First-principles data

## Fe2CoPb in F-43m
DFT-HSE06 results
volume of the unit cell (16 atoms): 248.6 Å³

## Y-124 in Cmmm, no. 65
DFT-r2SCAN results
volume of the unit cell: 402.9 Å³
number of atoms in the cell: 30

## In7P2As5 in R3m
GFN1-xTB (tight binding) results
volume of the unit cell (hexagonal axes, Z = 3): 1160 Å³
volume per atom: 27.61 Å³

## Pb₂₃GeO₂₄ in Amm2, no. 38
HSE06+D3 results
volume of the unit cell (96 atoms): 1809 Å³

## BaPb4S5 in Immm
DFT-HSE06 results
volume of the unit cell: 555.2 Å³
number of formula units Z: 2

## Ti₃MoCo₄ in R3̄m, no. 166
BEEF-vdW results
volume of the unit cell (hexagonal axes, Z = 3): 322.5 Å³

## Zr₃VRu₄ in Im3̄m, no. 229
DFT-HSE06 results
volume of the unit cell (16 atoms): 261.4 Å³

## CaMgP₂Te₃Se₃ in P1, no. 1
r²SCAN+D3(BJ) results
volume of the unit cell: 285.1 Å³
number of atoms in the cell: 10